DFT results

SnSi3 (P3m1)
functional: r2SCAN meta-GGA
unit-cell volume: 93.97 Å³
number of atoms in the cell: 4

MgZn2HgSSe3 (Pm)
functional: MACE-MPA-0 (machine-learned potential)
volume of the conventional unit cell: 202.4 Å³
number of formula units Z: 1

Bi2Te3 (R-3m)
functional: PET-OMAD-S+D3(BJ) (machine-learned potential)
unit cell volume (hexagonal axes, Z = 3): 473.2 Å³
volume per atom: 31.55 Å³

Co2ZrSi (Fm-3m)
functional: r2SCAN meta-GGA
volume of the conventional unit cell: 211.7 Å³
number of formula units Z: 4

SrLaSi3 (Cmcm)
functional: DFT (PBEsol)
unit-cell volume (20 atoms): 460.0 Å³

RuCoVSi6 (P3m1)
functional: PET-OMat-S (machine-learned potential)
unit cell volume: 129.3 Å³
number of formula units Z: 1
volume per atom: 14.36 Å³

ZrTaGa4Al6 (I-42m)
functional: HSE06 hybrid DFT
unit cell volume: 421.2 Å³
number of formula units Z: 2
volume per atom: 17.55 Å³

MnB4 (Pnnm)
functional: r2SCAN meta-GGA
cell volume V (10 atoms): 72.00 Å³

Au5Ag6In3 (P3m1)
functional: SevenNet-0 (machine-learned potential)
unit cell volume: 271.5 Å³
number of formula units Z: 1

Zr2TaNbGe2 (P-4m2)
functional: DFT (PBEsol)
cell volume: 109.3 Å³
number of formula units Z: 1

Mo5B3 (I4/mcm)
functional: r2SCAN meta-GGA
unit-cell volume: 375.7 Å³
number of formula units Z: 4

C10H12As2O4 (P-1)
functional: r2SCAN+D3(BJ)
unit cell volume (28 atoms): 300.2 Å³

ScGe2SbTe5 (P3m1)
functional: rev-vdW-DF2
cell volume (Z = 1): 262.5 Å³
volume per atom: 29.16 Å³

ordered Ga0.5Al1.5NP (P3m1)
functional: OFR2
unit cell volume: 122.2 Å³
number of atoms in the cell: 8

Pd2AuIn3 (P-3m1)
functional: BEEF-vdW
volume of the unit cell (6 atoms): 117.4 Å³
volume per atom: 19.57 Å³

Zr2TiVS8 (P-3m1)
functional: r2SCAN+D3(BJ)
unit cell volume (Z = 1): 245.4 Å³

NiCu2Sn2 (P-6m2)
functional: HSE06 hybrid DFT
conventional cell volume: 81.78 Å³
number of formula units Z: 1

CuFeF5 (P-1)
functional: r2SCAN+U
conventional cell volume: 90.44 Å³
number of atoms in the cell: 7
volume per atom: 12.92 Å³

HfPtPdAu (I-4m2)
functional: HSE06 hybrid DFT
unit-cell volume: 132.5 Å³
number of formula units Z: 2
volume per atom: 16.56 Å³

Li4O(SO4) (F-43m)
functional: r2SCAN+rVV10
conventional cell volume: 466.0 Å³
number of atoms in the cell: 40
volume per atom: 11.65 Å³

Na2ThF6 (Immm)
functional: r2SCAN meta-GGA
unit cell volume: 257.6 Å³
number of atoms in the cell: 18
volume per atom: 14.31 Å³

Rb2NbBr5Cl (I4mm)
functional: r2SCAN+rVV10
unit cell volume (18 atoms): 567.0 Å³
volume per atom: 31.50 Å³

K2ThO3 (C2/c)
functional: r2SCAN meta-GGA
cell volume V: 892.3 Å³
number of formula units Z: 8
volume per atom: 18.59 Å³

β-trilithium phosphate
functional: r2SCAN meta-GGA
unit cell volume: 153.3 Å³
number of atoms in the cell: 16

CdIn2 (Fm-3m)
functional: SevenNet-0 (machine-learned potential)
unit-cell volume: 341.2 Å³
number of formula units Z: 4

ScMg2NiAl2 (Cmcm)
functional: DFT (PBE)
unit-cell volume (Z = 4): 439.7 Å³

Nb5N4 (Pmn21)
functional: r2SCAN meta-GGA
unit-cell volume (Z = 8): 834.5 Å³

Rh8Cd5Sn3 (Pm-3m)
functional: r2SCAN meta-GGA
conventional cell volume: 260.3 Å³
number of formula units Z: 1

Cu3Cd (Pm-3m)
functional: optB88-vdW
volume of the unit cell (Z = 1): 56.63 Å³

titanium(IV) sulfide (P2_1/c)
functional: CHGNet 0.3.0 (machine-learned potential)
unit cell volume: 213.3 Å³
number of formula units Z: 4
volume per atom: 17.77 Å³

La2SeS3 (Imm2)
functional: DFT (PBEsol)
cell volume V: 311.1 Å³
number of formula units Z: 2

Na2WO2F4 (Pbcn)
functional: r2SCAN meta-GGA
cell volume (Z = 4): 496.4 Å³
volume per atom: 13.79 Å³